DFT results

formula, space group, system, functional, isomer shift against Ir metal (Ir) [mm/s]
NaAg2IrCl8, P2/m, 193Ir Mössbauer spectrum, r2SCAN+rVV10, -1.28
LaIrAuGa2, P4/nmm, 193Ir Mössbauer spectrum, r²SCAN, 0.92
IrMnCr2N, Pmm2, 193Ir Mössbauer parameters, r²SCAN, 0.69
IrCa2Sb2, C2/m, 193Ir Mössbauer parameters, r2SCAN+rVV10, -0.32
Ir2ZrSi2, I4/mmm, 193Ir Mössbauer parameters, r²SCAN, -0.12
Al2IrTa3C, Fd-3m, 193Ir Mössbauer parameters, r²SCAN, 0.73
CaIrAs, P213, 193Ir Mössbauer spectrum, r²SCAN, 0.64
Sn2IrCa2, C2/m, 193Ir Mössbauer parameters, r²SCAN, 0.14
IrCrF6, R-3, 193Ir Mössbauer parameters, r²SCAN, -3.24
AcIrH4, C2/c, 193Ir Mössbauer spectrum, r²SCAN, 1.04
Co2IrSb6, P-31m, 193Ir Mössbauer spectrum, r²SCAN, -0.41
Sn2IrNiLa, P4/nmm, 193Ir Mössbauer parameters, r²SCAN, -0.73
PtIr2Hf, P4/mmm, 193Ir Mössbauer parameters, r²SCAN, 0.27
Pt6IrCo5, Immm, 193Ir Mössbauer parameters, r²SCAN, -0.27
BiIrTe, P21/c, 193Ir Mössbauer spectrum, r2SCAN+rVV10, -0.63
La3IrGe3, C2/m, 193Ir Mössbauer spectrum, r²SCAN, 0.44
Zn3Ir2La3, Cmcm, 193Ir Mössbauer parameters, r²SCAN, 1.58
Bi2IrSc4, I4/mcm, 193Ir Mössbauer parameters, r²SCAN, 2.11
CuIrRh4, C2/m, 193Ir Mössbauer parameters, r²SCAN, 0.74
Pd2IrY3, Cmmm, 193Ir Mössbauer parameters, r²SCAN, 1.97
Co5Ir, Pmmn, 193Ir Mössbauer spectrum, r²SCAN, 0.84
Al3Pt2Ir, P4/mmm, 193Ir Mössbauer parameters, r²SCAN, -0.15
Zn6AgIr, Pmm2, 193Ir Mössbauer parameters, r²SCAN, -0.80
In4IrNiBa2, Amm2, 193Ir Mössbauer parameters, r²SCAN, 0.11